tetragonal Cd2SnSe4 in No. 82; a fit to the RPA's screening (on r²SCAN's bands); screening wave vector 1.18 Å⁻¹
NaSH in R3m; a fit to the RPA's screening (on r²SCAN's bands); screening wave vector 1.19 Å⁻¹
trigonal K3Au(N3)2 in No. 164; a fit to the RPA's screening (on r²SCAN's bands); screening wave vector 1.17 Å⁻¹
KNa2BN2 in I4/mmm; a fit to the RPA's screening (on r²SCAN's bands); screening wave vector 1.27 Å⁻¹